DFT results

We ran r2SCAN on SnGe3O8 [Immm, #71] and found that its distance between the nearest germanium and oxygen atoms is 1.87 Å and its distance between the nearest tin and oxygen atoms is 2.02 Å.
When CuZnCr4S8 [F-43m, #216] is calculated with r2SCAN, the distance between the nearest copper and sulfur atoms is 2.28 Å, the distance between the nearest zinc and sulfur atoms is 2.31 Å and the distance between the nearest chromium and sulfur atoms is 2.39 Å.
When Cu8SeS5 [F-43m] is calculated with r2SCAN, the distance between the nearest copper and sulfur atoms is 2.24 Å and the distance between the nearest copper and selenium atoms is 2.36 Å.
When NH4AlCl4 [I41/a] is calculated with r2SCAN+rVV10, the distance between the nearest nitrogen and hydrogen atoms is 1.02 Å and the distance between the nearest aluminum and chlorine atoms is 2.15 Å.
When Ag2InGeSe4 [Pmn21, #31] is calculated with r2SCAN+rVV10, the distance between the nearest germanium and selenium atoms is 2.43 Å, the distance between the nearest indium and selenium atoms is 2.62 Å and the distance between the nearest silver and selenium atoms is 2.63 Å.
We ran r2SCAN on Y3RuIr2 [P-3m1] and found that its distance between the nearest yttrium and iridium atoms is 2.93 Å and its distance between the nearest yttrium and ruthenium atoms is 2.95 Å.
When W2Fe3Co [P63/mmc, #194] is calculated with r2SCAN, the nearest-neighbour Fe–Fe distance is 2.34 Å, the distance between the nearest iron and cobalt atoms is 2.39 Å and the distance between the nearest tungsten and iron atoms is 2.74 Å.
We ran r2SCAN on ZrRh2Pt [P4/mmm, #123] and found that its distance between the nearest rhodium and platinum atoms is 2.79 Å and its distance between the nearest zirconium and rhodium atoms is 2.79 Å.
When BaRh5As3 [Cmcm, #63] is calculated with r2SCAN, the distance between the nearest rhodium and arsenic atoms is 2.35 Å and the distance between the nearest barium and arsenic atoms is 3.37 Å.
When La2Ni3CuSn4 [P-4m2] is calculated with r2SCAN, the distance between the nearest nickel and tin atoms is 2.54 Å, the distance between the nearest copper and tin atoms is 2.60 Å and the distance between the nearest lanthanum and nickel atoms is 3.34 Å.
We ran r2SCAN+rVV10 on (CH3NH3)2AgInBr6 [P-3, #147] and found that its distance between the nearest nitrogen and hydrogen atoms is 1.03 Å, its distance between the nearest carbon and hydrogen atoms is 1.09 Å, its distance between the nearest hydrogen and bromine atoms is 2.67 Å, its distance between the nearest indium and bromine atoms is 2.69 Å and its distance between the nearest silver and bromine atoms is 2.91 Å.
When C24H24N10O8Zn [P-1] is calculated with r2SCAN+rVV10, the distance between the nearest oxygen and hydrogen atoms is 0.97 Å, the distance between the nearest carbon and hydrogen atoms is 1.08 Å, the distance between the nearest oxygen and nitrogen atoms is 1.24 Å, the distance between the nearest carbon and nitrogen atoms is 1.29 Å, the nearest-neighbour C–C distance is 1.38 Å and the distance between the nearest zinc and oxygen atoms is 2.09 Å.
When Ba2CoF6 [P-1] is calculated with r2SCAN+U, the distance between the nearest cobalt and fluorine atoms is 1.96 Å and the distance between the nearest barium and fluorine atoms is 2.59 Å.
When Ti3Ni2Pt [P2/m, #10] is calculated with r2SCAN, the distance between the nearest titanium and nickel atoms is 2.54 Å and the distance between the nearest titanium and platinum atoms is 2.71 Å.
When Sr2Co3 [P-3m1, #164] is calculated with r2SCAN+rVV10, the nearest-neighbour Co–Co distance is 2.36 Å and the distance between the nearest strontium and cobalt atoms is 2.87 Å.
We ran r2SCAN on Ca3Pd9B2As [P-3m1, #164] and found that its distance between the nearest palladium and boron atoms is 2.06 Å, its distance between the nearest palladium and arsenic atoms is 2.52 Å and its distance between the nearest calcium and palladium atoms is 2.92 Å.
When Cr4ZnGeC2 [P-6m2] is calculated with r2SCAN, the distance between the nearest chromium and carbon atoms is 2.01 Å, the distance between the nearest chromium and germanium atoms is 2.65 Å and the distance between the nearest chromium and zinc atoms is 2.75 Å.
When HfTiAu [P4/nmm] is calculated with r2SCAN, the nearest-neighbour Ti–Ti distance is 2.74 Å and the distance between the nearest hafnium and gold atoms is 2.84 Å.
We ran r2SCAN on HfTi5Rh6 [Immm, #71] and found that its distance between the nearest titanium and rhodium atoms is 2.59 Å and its distance between the nearest hafnium and rhodium atoms is 2.81 Å.
We ran r2SCAN+U on Mn2FeF8 [I-42m, #121] and found that its distance between the nearest iron and fluorine atoms is 1.88 Å and its distance between the nearest manganese and fluorine atoms is 1.95 Å.
We ran r2SCAN on MgNb4Se8 [C2/m, #12] and found that its distance between the nearest niobium and selenium atoms is 2.54 Å and its distance between the nearest magnesium and selenium atoms is 2.66 Å.
We ran r2SCAN+rVV10 on Zr2IBr5 [Amm2] and found that its distance between the nearest zirconium and bromine atoms is 2.68 Å and its distance between the nearest zirconium and iodine atoms is 2.87 Å.
We ran r2SCAN on benjaminite Ag3Bi7S12 and found that its distance between the nearest silver and sulfur atoms is 2.54 Å and its distance between the nearest bismuth and sulfur atoms is 2.60 Å.
We ran r2SCAN on PdAuSn2 [P-3m1, #164] and found that its distance between the nearest palladium and tin atoms is 2.75 Å and its distance between the nearest palladium and gold atoms is 2.82 Å.